Simulation summary

| crystal | space group | theory | result |
|---|---|---|---|
| NaEuIrH6 | F-43m | DFT-r2SCAN | unit cell volume (36 atoms) 399.6 Å³ |
| SrPtAl2 | R-3m | DFT-PBEsol | unit cell volume (hexagonal axes, Z = 3) 269.5 Å³ |